Simulation summary

At the r²SCAN level, SrCaHf2O6 (I-42m) shows a conventional cell volume (20 atoms) of 265.6 Å³.